With DFT-LDA, we obtain for SnS [P3m1] (remark: doubtful: it relaxed to a cell whose proportions differ from the given one's by over 8%) a volume of the unit cell (Z = 1) of 48.48 Å³. Calculations on KSm2Sb3Se8 [Pnma] with r²SCAN+rVV10 yield a volume of the unit cell of 1519 Å³ and a number of atoms in the cell of 56. With DFT (r2SCAN), we obtain for Au3Zn [P-6m2] a volume of the unit cell of 67.08 Å³ and a number of formula units Z of 1. With DFT (r2SCAN), we obtain for Nb3Fe3C [Fd-3m] a volume of the unit cell (112 atoms) of 1521 Å³. Calculations on VP2 [C2/m] with hybrid DFT (HSE06) yield a volume of the unit cell (Z = 4) of 158.7 Å³. With rev-vdW-DF2, we obtain for GeWS2Se2 [P-3m1] a volume of the unit cell of 120.0 Å³ and a number of formula units Z of 1. With DFT (r2SCAN), we obtain for InGaPBi [P3m1] a volume of the unit cell (Z = 1) of 114.5 Å³. With DFT (r2SCAN), we obtain for C15 TaV2 [Fd-3m] a volume of the unit cell of 358.0 Å³, a number of formula units Z of 8 and a volume per atom of 14.92 Å³. Calculations on MgAl2TiO6 [R3] with r²SCAN+U yield a volume of the unit cell (hexagonal axes) of 279.6 Å³ and a number of atoms in the cell of 30. Calculations on Li4Ba2SrCaP4 [C2/m] with DFT (PBEsol) yield a volume of the unit cell of 538.1 Å³, a number of atoms in the cell of 24 and a volume per atom of 22.42 Å³. With DFT (PBEsol), we obtain for EuPtGa3 [Fmm2] a volume of the unit cell (20 atoms) of 385.0 Å³. With PET-OMat-S (machine-learned potential), we obtain for Ta2InC [P63/mmc] a volume of the unit cell of 126.5 Å³ and a number of formula units Z of 2. Calculations on Ca3SeSi2C [Cmmm] with hybrid DFT (HSE06) yield a volume of the unit cell of 387.9 Å³, a number of formula units Z of 2 and a volume per atom of 27.71 Å³. With DFT (r2SCAN), we obtain for Hf6CoAs2 [P-62m] a volume of the unit cell of 167.5 Å³ and a number of formula units Z of 1. Calculations on Pt2IrIn [P4/mmm] with DFT (PBE) yield a volume of the unit cell of 65.73 Å³ and a number of atoms in the cell of 4. Calculations on Cd4SnTe5 [Imm2] with hybrid DFT (HSE06) yield a volume of the unit cell (Z = 2) of 747.4 Å³. With DFT (PBE), we obtain for LaY7O8H8 [P4mm] a volume of the unit cell of 311.4 Å³ and a number of atoms in the cell of 24. With DFT (r2SCAN), we obtain for Li2Pd [Fm-3m] a volume of the unit cell (12 atoms) of 210.7 Å³ and a volume per atom of 17.56 Å³. With DFT (PBEsol), we obtain for B8As3P5 [Cm] a volume of the unit cell of 393.4 Å³ and a number of atoms in the cell of 32. With DFT (r2SCAN), we obtain for K2Tc3S6 [C2/c] a volume of the unit cell of 1920 Å³ and a number of atoms in the cell of 88. With HISS, we obtain for Co3Zn2B2 [Cmmm] (remark: doubtful: the cell isn't fully relaxed) a volume of the unit cell (Z = 2) of 142.7 Å³ and a volume per atom of 10.19 Å³. With DFT (r2SCAN), we obtain for SnNbS2 [P63/mmc] a volume of the unit cell of 168.9 Å³, a number of atoms in the cell of 8 and a volume per atom of 21.11 Å³. With hybrid DFT (HSE06), we obtain for CaNi2LiZn2 [P-3m1] a volume of the unit cell (6 atoms) of 100.4 Å³. With DFT (r2SCAN), we obtain for TiCrSi2 [Pnma] a volume of the unit cell of 637.9 Å³, a number of formula units Z of 12 and a volume per atom of 13.29 Å³. With r²SCAN+rVV10+SOC, we obtain for YScCTe [P63mc] a volume of the unit cell of 161.2 Å³ and a number of atoms in the cell of 8. With DFT (r2SCAN), we obtain for La3Fe2Sb3O14 [R-3m] a volume of the unit cell (hexagonal axes, 66 atoms) of 868.8 Å³. With hybrid DFT (HSE06), we obtain for Ca3Zn [P-6m2] a volume of the unit cell (Z = 1) of 148.5 Å³. Calculations on Lu2NbVO8 [I-4m2] with DFT (PBEsol) yield a volume of the unit cell (24 atoms) of 317.7 Å³. Calculations on In3Al2PSb4 [C2] with DFT (r2SCAN) yield a volume of the unit cell of 611.1 Å³ and a number of atoms in the cell of 20. Calculations on Au2MnSn [Fm-3m] with DFT (PBEsol) yield a volume of the unit cell (16 atoms) of 286.9 Å³. Calculations on Ni2Rh13 [P-1] with DFT (r2SCAN) yield a volume of the unit cell (15 atoms) of 200.9 Å³. Calculations on chalcopyrite CuGaSe2 [I-42d] with MS-PBEl yield a volume of the unit cell of 354.7 Å³ and a number of atoms in the cell of 16.